Simulation summary

When monoclinic Bi3Re2O9 (C2/m) is calculated with r2SCAN, the MCIA with cubic LaAlO3(001) (2% mismatch tolerance) is 244 Å² and the epitaxial strain on cubic LaAlO3(001) (best simple lattice match) is 2.6 %.